- Zn2TlRb3F8 (space group P-3m1): r2SCAN meta-GGA 3d orbital population per Zn atom (occupied states) 9.9, zinc 3d band centre (filled states only, valence band top at zero) -3.92 eV, 2p orbital population per F atom (occupied states) 5.8, fluorine 2p band centre (filled states only, valence band top at zero) -2.93 eV
- TiCrAgS4 (space group I212121): r2SCAN meta-GGA 4d orbital population per Ag atom (occupied states) 9.7, silver 4d band centre (filled states only, valence band top at zero) -3.80 eV, 3d orbital population per Cr atom (occupied states) 4.7, chromium 3d band centre (filled states only, valence band top at zero) -2.48 eV, 3d orbital population per Ti atom (occupied states) 2.5, titanium 3d band centre (filled states only, valence band top at zero) -3.37 eV
- Sn6Ni4Sr (space group I-42m): r2SCAN meta-GGA 3d orbital population per Ni atom (occupied states) 9.0, centre of gravity of the occupied Ni 3d states with respect to the Fermi energy -2.25 eV, 5s orbital population per Sn atom (occupied states) 1.5, centre of gravity of the occupied Sn 5s states with respect to the Fermi energy -7.75 eV, 5p orbital population per Sn atom (occupied states) 2.8, centre of gravity of the occupied Sn 5p states with respect to the Fermi energy -3.56 eV
- FeO7S (space group P-1): r2SCAN+rVV10 3d orbital population per Fe atom (occupied states) 5.8, centre of gravity of the occupied Fe 3d states with respect to the Fermi energy -4.53 eV, 3p orbital population per S atom (occupied states) 1.2, centre of gravity of the occupied S 3p states with respect to the Fermi energy -7.12 eV, 2p orbital population per O atom (occupied states) 4.5, centre of gravity of the occupied O 2p states with respect to the Fermi energy -4.17 eV
- Mn5FeRh6 (space group Immm): r2SCAN meta-GGA 3d orbital population per Mn atom (occupied states) 5.5, centre of gravity of the occupied Mn 3d states with respect to the Fermi energy -2.79 eV, 3d orbital population per Fe atom (occupied states) 6.4, centre of gravity of the occupied Fe 3d states with respect to the Fermi energy -3.89 eV, 4d orbital population per Rh atom (occupied states) 8.5, centre of gravity of the occupied Rh 4d states with respect to the Fermi energy -2.68 eV
- Ag5Y6Sb (space group Immm): r2SCAN meta-GGA 4d orbital population per Y atom (occupied states) 2.1, centre of gravity of the occupied Y 4d states with respect to the Fermi energy -2.07 eV, 4d orbital population per Ag atom (occupied states) 9.7, centre of gravity of the occupied Ag 4d states with respect to the Fermi energy -5.22 eV, 5s orbital population per Sb atom (occupied states) 1.5, centre of gravity of the occupied Sb 5s states with respect to the Fermi energy -10.20 eV
- CePb2F8 (space group C2/m): r2SCAN+rVV10 6s orbital population per Pb atom (occupied states) 1.9, lead 6s band centre (filled states only, valence band top at zero) -4.00 eV, 6p orbital population per Pb atom (occupied states) 0.7, lead 6p band centre (filled states only, valence band top at zero) -3.40 eV, 5d orbital population per Ce atom (occupied states) 1.1, cerium 5d band centre (filled states only, valence band top at zero) -3.94 eV
- Ga2BiSbO8 (space group Cmmm): r2SCAN meta-GGA 2p orbital population per O atom (occupied states) 5.0, oxygen 2p band centre (filled states only, valence band top at zero) -2.65 eV
- Ga3PtLa3 (space group Imm2): r2SCAN meta-GGA 5d orbital population per La atom (occupied states) 2.0, centre of gravity of the occupied La 5d states with respect to the Fermi energy -1.76 eV, 4f orbital population per La atom (occupied states) 0.1, centre of gravity of the occupied La 4f states with respect to the Fermi energy -1.39 eV, 5d orbital population per Pt atom (occupied states) 8.9, centre of gravity of the occupied Pt 5d states with respect to the Fermi energy -3.53 eV
- SnInF3 (space group Cm): r2SCAN+rVV10 5s orbital population per In atom (occupied states) 1.6, indium 5s band centre (filled states only, valence band top at zero) -2.50 eV, 5p orbital population per In atom (occupied states) 0.7, indium 5p band centre (filled states only, valence band top at zero) -4.09 eV, 5s orbital population per Sn atom (occupied states) 1.6, tin 5s band centre (filled states only, valence band top at zero) -4.98 eV
- C14H12CdO7 (space group Ima2): r2SCAN+rVV10 4d orbital population per Cd atom (occupied states) 10, cadmium 4d band centre (filled states only, valence band top at zero) -6.45 eV, 1s orbital population per H atom (occupied states) 0.6, hydrogen 1s band centre (filled states only, valence band top at zero) -6.10 eV, 2p orbital population per C atom (occupied states) 2.7, carbon 2p band centre (filled states only, valence band top at zero) -4.75 eV
- PdYGe3 (space group P2/m): r2SCAN meta-GGA 4p orbital population per Ge atom (occupied states) 2.8, centre of gravity of the occupied Ge 4p states with respect to the Fermi energy -3.61 eV
- Pu3Fr2S6 (space group C2/m): r2SCAN+rVV10 6d orbital population per Pu atom (occupied states) 2.1, 5f orbital population per Pu atom (occupied states) 5.2, centre of gravity of the occupied Pu 5f states with respect to the Fermi energy -1.15 eV, 3p orbital population per S atom (occupied states) 4.6, centre of gravity of the occupied S 3p states with respect to the Fermi energy -2.71 eV
- ThMn12-type Co12Y: r2SCAN meta-GGA 4d orbital population per Y atom (occupied states) 2.4, centre of gravity of the occupied Y 4d states with respect to the Fermi energy -2.94 eV, 3d orbital population per Co atom (occupied states) 7.8, centre of gravity of the occupied Co 3d states with respect to the Fermi energy -2.96 eV
- IrNi3La2Ge4 (space group P4mm): r2SCAN meta-GGA 5d orbital population per La atom (occupied states) 2.2, centre of gravity of the occupied La 5d states with respect to the Fermi energy -2.86 eV, 4f orbital population per La atom (occupied states) 0.2, centre of gravity of the occupied La 4f states with respect to the Fermi energy -1.91 eV, 3d orbital population per Ni atom (occupied states) 8.9, centre of gravity of the occupied Ni 3d states with respect to the Fermi energy -1.94 eV
- SnBi2Ag3Te6 (space group C2/m): r2SCAN+rVV10 4d orbital population per Ag atom (occupied states) 9.9, centre of gravity of the occupied Ag 4d states with respect to the Fermi energy -4.29 eV, 6s orbital population per Bi atom (occupied states) 2.0, centre of gravity of the occupied Bi 6s states with respect to the Fermi energy -11.05 eV, 6p orbital population per Bi atom (occupied states) 2.6, 5s orbital population per Sn atom (occupied states) 1.8
- beta-calcium borohydride (space group P42/m): r2SCAN meta-GGA 2p orbital population per B atom (occupied states) 2.9, boron 2p band centre (filled states only, valence band top at zero) -1.33 eV, 1s orbital population per H atom (occupied states) 1.0, hydrogen 1s band centre (filled states only, valence band top at zero) -2.53 eV
- Al2La3Si2 (space group Immm): r2SCAN meta-GGA 3p orbital population per Si atom (occupied states) 3.0, centre of gravity of the occupied Si 3p states with respect to the Fermi energy -2.25 eV
- Sc5FrSe8 (space group C2/m): r2SCAN+rVV10 3d orbital population per Sc atom (occupied states) 1.6, 4p orbital population per Se atom (occupied states) 4.8, selenium 4p band centre (filled states only, valence band top at zero) -2.17 eV
- Pb2PtRb (space group Cmcm): r2SCAN meta-GGA 6p orbital population per Pb atom (occupied states) 2.5, centre of gravity of the occupied Pb 6p states with respect to the Fermi energy -2.36 eV
- Zn2Pd2La3Si4 (space group Immm): r2SCAN meta-GGA 5d orbital population per La atom (occupied states) 2.1, centre of gravity of the occupied La 5d states with respect to the Fermi energy -2.61 eV, 4f orbital population per La atom (occupied states) 0.2, centre of gravity of the occupied La 4f states with respect to the Fermi energy -1.74 eV, 4d orbital population per Pd atom (occupied states) 9.2, centre of gravity of the occupied Pd 4d states with respect to the Fermi energy -3.55 eV
- Mg3Rh2Zn4 (space group C2/m): r2SCAN meta-GGA 4d orbital population per Rh atom (occupied states) 8.9, centre of gravity of the occupied Rh 4d states with respect to the Fermi energy -2.24 eV, 3d orbital population per Zn atom (occupied states) 10, centre of gravity of the occupied Zn 3d states with respect to the Fermi energy -7.47 eV
- AlGa2Ni3 (space group P-3m1): r2SCAN meta-GGA 3d orbital population per Ni atom (occupied states) 8.9, centre of gravity of the occupied Ni 3d states with respect to the Fermi energy -2.26 eV, 4s orbital population per Ga atom (occupied states) 1.1, centre of gravity of the occupied Ga 4s states with respect to the Fermi energy -7.95 eV, 4p orbital population per Ga atom (occupied states) 2.5, centre of gravity of the occupied Ga 4p states with respect to the Fermi energy -4.71 eV
- Sc2PtAuGe2 (space group P3m1): r2SCAN meta-GGA 4s orbital population per Ge atom (occupied states) 1.5, centre of gravity of the occupied Ge 4s states with respect to the Fermi energy -9.13 eV, 4p orbital population per Ge atom (occupied states) 3.3, centre of gravity of the occupied Ge 4p states with respect to the Fermi energy -3.28 eV
- Ti4CuGa5 (space group P4/m): r2SCAN meta-GGA 4p orbital population per Ga atom (occupied states) 2.4, centre of gravity of the occupied Ga 4p states with respect to the Fermi energy -3.35 eV
- URh2Ge2 (space group P4/nmm): r2SCAN meta-GGA 6d orbital population per U atom (occupied states) 2.5, centre of gravity of the occupied U 6d states with respect to the Fermi energy -3.12 eV, 5f orbital population per U atom (occupied states) 3.0, centre of gravity of the occupied U 5f states with respect to the Fermi energy -0.66 eV, 4d orbital population per Rh atom (occupied states) 8.3, centre of gravity of the occupied Rh 4d states with respect to the Fermi energy -3.06 eV
- AuV6Sb (space group Pm-3): r2SCAN meta-GGA 3d orbital population per V atom (occupied states) 4.0, centre of gravity of the occupied V 3d states with respect to the Fermi energy -1.53 eV, 5d orbital population per Au atom (occupied states) 9.4, centre of gravity of the occupied Au 5d states with respect to the Fermi energy -5.65 eV, 5s orbital population per Sb atom (occupied states) 1.5, centre of gravity of the occupied Sb 5s states with respect to the Fermi energy -11.10 eV
- TlIn3Br8 (space group C2/m): r2SCAN+rVV10 4p orbital population per Br atom (occupied states) 5.3, bromine 4p band centre (filled states only, valence band top at zero) -1.86 eV
- RbTa(AsO4)2 (space group C2/m): r2SCAN meta-GGA 4p orbital population per As atom (occupied states) 1.2, arsenic 4p band centre (filled states only, valence band top at zero) -4.54 eV, 2p orbital population per O atom (occupied states) 4.9, oxygen 2p band centre (filled states only, valence band top at zero) -2.32 eV
- Ag2Pd5La (space group I4/mmm): r2SCAN meta-GGA 4d orbital population per Ag atom (occupied states) 9.8, centre of gravity of the occupied Ag 4d states with respect to the Fermi energy -4.30 eV
- AlInZnO4 (space group Cmcm): r2SCAN meta-GGA 3p orbital population per Al atom (occupied states) 0.7, aluminum 3p band centre (filled states only, valence band top at zero) -3.76 eV, 2p orbital population per O atom (occupied states) 5.1, oxygen 2p band centre (filled states only, valence band top at zero) -2.73 eV
- Nb4Ti3BaO17 (space group Cmcm): r2SCAN meta-GGA 2p orbital population per O atom (occupied states) 4.9, oxygen 2p band centre (filled states only, valence band top at zero) -2.51 eV